Computed values

Formula	Space group	System	Theory	Remark	Result
Be1 Mg1 Te2	I-42d	Nb incorporated on the Mg sublattice (NbMg)	the study of a defect in HSE06 (with r2SCAN+rVV10's lattice and size correction)	-	defect's donor level by HSE06, below the conduction-band bottom 1.37 eV; defect's acceptor level by HSE06, above the valence-band top 2.48 eV; defect's deepest level by HSE06, from the nearer band edge 1.37 eV
Zn2SnGeN4	Pmn21	Nb on Sn's site	a hydrogen-like model (on r2SCAN's band mass)	a hydrogen-like estimate	defect's donor level by HSE06, below the conduction-band bottom 0.02 eV; defect's deepest level by HSE06, from the nearer band edge 0.02 eV